CoMn2V8 (C2/m) | r²SCAN | plasma energy: 3.81 eV | square root of the mean-square Fermi velocity: 3.23 ×10⁵ m/s | ρ·λ: 12.4 ×10⁻¹⁶ Ω m² | minimum plasma energy ħω_p: 3.52 eV | largest principal plasma frequency: 4.16 eV | ρ_0λ along the best axis: 10.8 ×10⁻¹⁶ Ω m²